{"formula": "monoclinic SrLaCuTe3", "sg": "P21/m, #11", "xc": "hybrid DFT (HSE06)", "conventional cell volume (12 atoms) [Å³]": 401.2}
{"formula": "rhombohedral Rb2HfZr3O9", "sg": "R-3m, #166", "xc": "DFT (r2SCAN)", "cell volume (hexagonal axes) [Å³]": 1399, "number of atoms in the cell": 90, "volume per atom [Å³]": 15.54}
{"formula": "rhombohedral Hg4SSe2Te", "sg": "R3m, #160", "xc": "HISS+SOC", "cell volume V (hexagonal axes) [Å³]": 696.6, "number of atoms in the cell": 24, "volume per atom [Å³]": 29.03}
{"formula": "rhombohedral In5Ga2As2Sb5", "sg": "R3m, #160", "xc": "DFT (r2SCAN)", "unit cell volume (hexagonal axes, Z = 3) [Å³]": 1322, "volume per atom [Å³]": 31.49}